Calculated properties

Compound, Symmetry, Functional, Result
Mn2TiSn, "P4/mmm, tetragonal", DFT (r2SCAN), convex hull distance ΔE_hull 37 meV per atom; cohesive energy 3.79 eV per atom; total density of states (TDOS) at EF 0.66 per eV per atom; bare Sommerfeld coefficient 6.24 mJ/(mol K²); theoretical density 6.93 g/cm^3; ΔHf (incl. SOC) -0.190 eV per atom
Ni6SiS2, "I4mm, tetragonal", DFT (r2SCAN), convex hull distance ΔE_hull 39 meV per atom; cohesive energy 4.67 eV per atom; total density of states (TDOS) at EF 0.48 per eV per atom; bare Sommerfeld coefficient 10.08 mJ/(mol K²); theoretical density 6.87 g/cm^3
Nb2CTeSe, "P3m1, trigonal", r2SCAN+rVV10, convex hull distance ΔE_hull 0.0 meV per atom; cohesive energy 6.07 eV per atom; total density of states (TDOS) at EF 0.19 per eV per atom; bare Sommerfeld coefficient 2.20 mJ/(mol K²); theoretical density 7.26 g/cm^3; ΔHf (incl. SOC) -0.776 eV per atom
Sr5ZnGa2, "I4/mcm, tetragonal", DFT (r2SCAN), convex hull distance ΔE_hull 17 meV per atom; cohesive energy 2.31 eV per atom; total density of states (TDOS) at EF 0.52 per eV per atom; bare Sommerfeld coefficient 9.84 mJ/(mol K²); theoretical density 3.72 g/cm^3